Calculated properties

monoclinic BiThO₂(IO₄) in Pc, monoclinic by r2SCAN+D4 => lowest optical phonon frequency at Γ 57 cm⁻¹, highest Γ-point phonon frequency including LO–TO splitting 758 cm⁻¹, lowest principal static relative permittivity 31.95
orthorhombic Na₂AgAs in Cmcm, orthorhombic by r2SCAN+rVV10 => lowest optical phonon frequency at Γ 64 cm⁻¹, highest Γ-point phonon frequency including LO–TO splitting 259 cm⁻¹
orthorhombic Rb₂GeBr₂Cl₂ in Fmm2, orthorhombic by r2SCAN+rVV10 => lowest optical phonon frequency at Γ 39 cm⁻¹, highest Γ-point phonon frequency including LO–TO splitting 259 cm⁻¹, mean wavenumber of the polar vibrational modes 82 cm⁻¹
orthorhombic lead hydroxide in Fdd2, orthorhombic by r2SCAN+rVV10 => lowest optical phonon frequency at Γ 54 cm⁻¹, highest Γ-point phonon frequency including LO–TO splitting 3562 cm⁻¹
hexagonal TaVN₂ in P6̄, hexagonal by PBEsol => lowest optical phonon frequency at Γ 143 cm⁻¹, highest Γ-point phonon frequency without LO–TO splitting 737 cm⁻¹, RMS phonon frequency 480 cm⁻¹
B1 lithium chloride by r2SCAN+rVV10 => lowest optical phonon frequency at Γ 208 cm⁻¹, highest Γ-point phonon frequency including LO–TO splitting 409 cm⁻¹
orthorhombic K₂ZnTe₂ in Ibam, orthorhombic by r2SCAN+rVV10 => lowest optical phonon frequency at Γ 50 cm⁻¹, highest Γ-point phonon frequency including LO–TO splitting 190 cm⁻¹
SnI2 in Pnma by r2SCAN+rVV10 => lowest optical phonon frequency at Γ 21 cm⁻¹, highest Γ-point phonon frequency including LO–TO splitting 151 cm⁻¹
WPo3O9 in P63 by r2SCAN+rVV10 => lowest optical phonon frequency at Γ 35 cm⁻¹, highest Γ-point phonon frequency including LO–TO splitting 800 cm⁻¹, lowest principal static relative permittivity 50.44
monoclinic sodium aluminium diphosphate in P2₁/c, monoclinic by r2SCAN+rVV10 => lowest optical phonon frequency at Γ 14 cm⁻¹, highest Γ-point phonon frequency including LO–TO splitting 1327 cm⁻¹
tetragonal ordered TlI₁.₅Br₀.₅ in P4/nmm, tetragonal by r2SCAN+rVV10 => lowest optical phonon frequency at Γ 4 cm⁻¹, highest Γ-point phonon frequency including LO–TO splitting 171 cm⁻¹
orthorhombic ScSeCl in Pmmn, orthorhombic by r2SCAN+D4 => lowest optical phonon frequency at Γ 88 cm⁻¹, highest Γ-point phonon frequency including LO–TO splitting 340 cm⁻¹
CaSnTe2 in P4/mmm by r2SCAN+rVV10 => lowest optical phonon frequency at Γ -23 cm⁻¹, highest Γ-point phonon frequency including LO–TO splitting 181 cm⁻¹
rhombohedral CaMgP₂Se₆ in R3, rhombohedral by r2SCAN+rVV10 => lowest optical phonon frequency at Γ 39 cm⁻¹, highest Γ-point phonon frequency including LO–TO splitting 484 cm⁻¹
tetragonal SrMgBi₂ in P4/nmm, tetragonal by r2SCAN => lowest optical phonon frequency at Γ -73 cm⁻¹, highest Γ-point phonon frequency without LO–TO splitting 260 cm⁻¹
cubic Si₃(BO₃)₄ in I4̄3d, cubic by r2SCAN+rVV10 => lowest optical phonon frequency at Γ 56 cm⁻¹, highest Γ-point phonon frequency including LO–TO splitting 1498 cm⁻¹